r2SCAN+U gives perovskite dysprosium cobaltate (remark: 4f levels left out) a calculated smallest direct band-gap energy E_g,dir of 1.93 eV.

DFT-PBEsol predicts that AgH (silver monohydride) (#194) has an atomic volume of 9.9 A^3/atom.

r2SCAN+rVV10 gives a hexagonal Sr(0001)/cubic ZnS(110) stack a shortest interatomic distance across the interface of 2.87 Å and an interface dipole of -1.40 eV.

DFT-r2SCAN gives Yb5Pt3 (#193) a free-carrier plasma energy without interband screening of 1.77 eV, a lowest unscreened intraband plasma energy over electric-field directions of 1.55 eV, a lowest plasmon energy of 11.40 eV, a localized surface plasmon resonance quality factor −ε_1/ε_2 at 633 nm of 0.00, a percentage of solar radiation absorbed by an opaque slab of 42 % and a visible light transmission (VLT) through a 10 nm film of 22 %.

DFT-r2SCAN gives Sr3GeO5 (#130) (T = 600 K) a cutoff frequency for 50% of the phonon heat transport in 100 nm grains of 61 cm-1 and a cutoff frequency for 90% of the phonon heat transport in 100 nm grains of 195 cm-1.

DFT-r2SCAN predicts that La2TiPd4Sb3 (#115) has a partial DOS of La 5d states at E_F per eV and La atom of 0.53, a partial DOS of La 4f states at E_F per eV and La atom of 0.086, a partial DOS of Ti 3d states at E_F per eV and Ti atom of 0.88, a partial DOS of Pd 4d states at E_F per eV and Pd atom of 0.20, a partial DOS of Sb 5s states at E_F per eV and Sb atom of 0.015 and a partial DOS of Sb 5p states at E_F per eV and Sb atom of 0.27.

DFT-r2SCAN predicts that MgVRh2 (#225) has a reflectance dip wavelength of 520 nm and a dip reflectance of 54 %.

DFT-HSE06 predicts that Sr3CaHfO6 (R-3c) has a calculated band-gap energy of 5.55 eV.